Simulation summary

compound, symmetry, theory, result
HgZnSSe, P3m1, Stillinger-Weber (force field), unit cell volume 95.07 Å³; number of formula units Z 1; volume per atom 23.77 Å³
Mg2Cd3S3Te2, R3m, DFT-HSE06, unit cell volume (hexagonal axes) 847.9 Å³; number of formula units Z 3; volume per atom 28.26 Å³
Ba₂ZnAs₂, "Ibam, no. 72", r2SCAN+rVV10, unit cell volume 604.2 Å³; number of formula units Z 4; volume per atom 30.21 Å³
AgGe₃Te₄, "Pm, no. 6", DFT-r2SCAN, volume of the unit cell (Z = 1) 211.8 Å³
Li2CdPb, Fm-3m, DFT-PBE, cell volume 322.2 Å³; number of atoms in the cell 16; volume per atom 20.14 Å³
β-HfB₂O₅, -, DFT-r2SCAN, cell volume (Z = 4) 271.7 Å³
cubic SrTiO3, Pm-3m, DFT-PBEsol, conventional cell volume 59.25 Å³; number of atoms in the cell 5
CoAl₂, "Fm3̄m, no. 225", OFR2, cell volume (12 atoms) 175.5 Å³
Ba₃CaAu, "Pm3̄m, no. 221", DFT-r2SCAN, unit cell volume (Z = 1) 269.3 Å³
K3BiPa2O9, Cmmm, DFT-r2SCAN, cell volume 476.4 Å³; number of formula units Z 2; volume per atom 15.88 Å³
Ag₂BiGaS₄, "I4̄2m, no. 121", DFT-r2SCAN, unit-cell volume (16 atoms) 392.9 Å³; volume per atom 24.55 Å³
HfZrTi₂Si₈, "Cm, no. 8", DFT-PBEsol, volume of the unit cell 360.9 Å³; number of formula units Z 2
indium triphosphide, "R3̄m, no. 166", DFT-r2SCAN, "cell volume (hexagonal axes, 24 atoms) 489.1 Å³"
ZrPtSi, "Pnma, no. 62", PET-OMat-S+D3(BJ) (machine-learned potential), unit cell volume (Z = 4) 192.0 Å³; volume per atom 16.00 Å³
C₇H₆BrN₅, "P1̄, no. 2", r2SCAN+rVV10, unit-cell volume (Z = 4) 833.0 Å³
Y₂PdSi, "Amm2, no. 38", HISS, unit cell volume (8 atoms) 180.5 Å³